formula, symmetry, functional, coherence length without defects in r2SCAN [nm], London penetration depth without defects in r2SCAN [nm], product of λ and the phonons' mean square energy [meV²], logarithmic mean energy of the phonons that couple in r2SCAN [meV]
BaPtAl3, "I4mm, #107", r2SCAN, 684, 50, 196, 14.5